DFT results

Within r2SCAN+rVV10, Ga4AgSe7 (Pmn2_1, no. 31) is found to have an average Bader volume of Ag of 26.0 Å3, an average Bader volume of Ga of 14.4 Å3 and an average Bader volume of Se of 32.1 Å3.

Zn3AuNi4 (Pmma, no. 51) was studied in DFT (r2SCAN), where its average Bader volume of Ni equals 11.6 Å3, its average Bader volume of Au equals 17.7 Å3 and its average Bader volume of Zn equals 11.2 Å3.

CoNdSi (P4/nmm, no. 129) was studied in DFT (r2SCAN), where its average Bader volume of Nd equals 22.8 Å3, its average Bader volume of Co equals 13.6 Å3 and its average Bader volume of Si equals 20.8 Å3.

V3Fe5 (Cmmm) was studied in DFT (r2SCAN), where its average Bader volume of V equals 10.5 Å3 and its average Bader volume of Fe equals 13.4 Å3.

C22H14N4O4 (P-1, no. 2) was studied in r2SCAN+rVV10, where its average Bader volume of C equals 10.9 Å3, its average Bader volume of H equals 5.6 Å3, its average Bader volume of O equals 15.5 Å3 and its average Bader volume of N equals 10.5 Å3.

Within r2SCAN+rVV10, C17H10ClN3O2 (P-1, no. 2) is found to have an average Bader volume of C of 9.7 Å3, an average Bader volume of H of 5.8 Å3, an average Bader volume of O of 15.8 Å3, an average Bader volume of N of 13.0 Å3 and an average Bader volume of Cl of 29.4 Å3.

Sr2Tc2Ge2N (C2/m) was studied in DFT (r2SCAN), where its average Bader volume of Sr equals 18.7 Å3, its average Bader volume of Tc equals 19.6 Å3, its average Bader volume of Ge equals 25.7 Å3 and its average Bader volume of N equals 14.1 Å3.

Within DFT (r2SCAN), In2S3 (C2/m, no. 12) is found to have an average Bader volume of In of 17.1 Å3 and an average Bader volume of S of 28.4 Å3.

Within DFT (r2SCAN), GaFr3F6 (Fm-3m, no. 225) is found to have an average Bader volume of Fr of 38.9 Å3, an average Bader volume of Ga of 6.5 Å3 and an average Bader volume of F of 15.9 Å3.

Within DFT (r2SCAN), Ga4Ca5 (C2/m, no. 12) is found to have an average Bader volume of Ca of 16.9 Å3 and an average Bader volume of Ga of 40.3 Å3.

Sr2ZnGa2 (C2/m) was studied in DFT (r2SCAN), where its average Bader volume of Sr equals 21.6 Å3, its average Bader volume of Zn equals 23.8 Å3 and its average Bader volume of Ga equals 32.2 Å3.

ScZr12Zn3 (P4/mmm) was studied in DFT (r2SCAN), where its average Bader volume of Sc equals 13.3 Å3, its average Bader volume of Zr equals 21.4 Å3 and its average Bader volume of Zn equals 23.1 Å3.

LaPdAuSn (P63mc) was studied in DFT (r2SCAN), where its average Bader volume of La equals 21.4 Å3, its average Bader volume of Pd equals 21.4 Å3, its average Bader volume of Au equals 25.2 Å3 and its average Bader volume of Sn equals 24.2 Å3.

GaPt4La2As3 (P-4m2, no. 115) was studied in DFT (r2SCAN), where its average Bader volume of La equals 21.1 Å3, its average Bader volume of Pt equals 21.9 Å3, its average Bader volume of Ga equals 14.0 Å3 and its average Bader volume of As equals 17.5 Å3.

Within DFT (r2SCAN), Au6Sr2SiAs (Pmmn, no. 59) is found to have an average Bader volume of Sr of 19.5 Å3, an average Bader volume of Au of 26.3 Å3, an average Bader volume of Si of 11.6 Å3 and an average Bader volume of As of 19.8 Å3.

Within DFT (r2SCAN), CuPd2Ca8 (Cm, no. 8) is found to have an average Bader volume of Ca of 21.8 Å3, an average Bader volume of Pd of 58.4 Å3 and an average Bader volume of Cu of 53.8 Å3.

KCrF3 (C2/m) was studied in r2SCAN+U, where its average Bader volume of K equals 18.7 Å3, its average Bader volume of Cr equals 10.2 Å3 and its average Bader volume of F equals 14.6 Å3.

Ba4Pd3O9 (P1) was studied in DFT (r2SCAN), where its average Bader volume of Ba equals 23.1 Å3, its average Bader volume of Pd equals 13.0 Å3 and its average Bader volume of O equals 13.1 Å3.

Within r2SCAN+U, Co2OF3 (C2/m, no. 12) is found to have an average Bader volume of Co of 8.4 Å3, an average Bader volume of O of 12.9 Å3 and an average Bader volume of F of 12.0 Å3.

C18H11BF5NO (P-1) was studied in r2SCAN+rVV10, where its average Bader volume of C equals 9.9 Å3, its average Bader volume of H equals 6.2 Å3, its average Bader volume of B equals 1.2 Å3, its average Bader volume of O equals 14.8 Å3, its average Bader volume of N equals 12.2 Å3 and its average Bader volume of F equals 15.2 Å3.

C15H11F3N2O2Pd (Cc, no. 9) was studied in r2SCAN+rVV10, where its average Bader volume of N equals 14.9 Å3, its average Bader volume of H equals 6.3 Å3, its average Bader volume of Pd equals 19.2 Å3, its average Bader volume of C equals 9.6 Å3, its average Bader volume of O equals 16.4 Å3 and its average Bader volume of F equals 15.8 Å3.

Within DFT (r2SCAN), RuTaY2Si2 (P-4m2, no. 115) is found to have an average Bader volume of Y of 17.2 Å3, an average Bader volume of Ta of 15.2 Å3, an average Bader volume of Ru of 19.8 Å3 and an average Bader volume of Si of 24.1 Å3.

Within r2SCAN+U+rVV10, VLiCl4 (P-1, no. 2) is found to have an average Bader volume of Li of 3.4 Å3, an average Bader volume of V of 9.3 Å3 and an average Bader volume of Cl of 28.1 Å3.

Within DFT (r2SCAN), Au2CoLa8 (C2/m, no. 12) is found to have an average Bader volume of La of 29.0 Å3, an average Bader volume of Co of 30.4 Å3 and an average Bader volume of Au of 35.6 Å3.